Simulation summary

1. ordered In$_{0.5}$Al$_{0.5}$Sb in I$\bar{4}$2d, no. 122, temperature: 300: derived from AMSET without the carriers' screening of phonons (r²SCAN's bands fitted to HSE06's, with spin-orbit coupling), and from the phonons' Boltzmann equation (r²SCAN+rVV10) peak p-type ZT at 600 K with the lattice thermal conductivity scaled from 300 K 0.23
2. Cd2 In1 Li1 Te4 in I$\bar{4}$2m, no. 121: derived from AMSET without the carriers' screening of phonons (r²SCAN's bands fitted to HSE06's, with spin-orbit coupling), and from the phonons' Boltzmann equation (r²SCAN+rVV10) peak p-type ZT at 600 K with the lattice thermal conductivity scaled from 300 K 0.344
3. chalcopyrite MgSnAs2 in I-42d: derived from AMSET without the carriers' screening of phonons (r²SCAN's bands fitted to HSE06's, with spin-orbit coupling), and from the phonons' Boltzmann equation (r²SCAN+rVV10) peak p-type ZT at 600 K with the lattice thermal conductivity scaled from 300 K 0.186
4. Cd1 In1 Sb1 Te1 in R3m, no. 160: derived from AMSET without the carriers' screening of phonons (r²SCAN's bands fitted to HSE06's, with spin-orbit coupling), and from the phonons' Boltzmann equation (r²SCAN+rVV10) peak p-type ZT at 600 K with the lattice thermal conductivity scaled from 300 K 0.315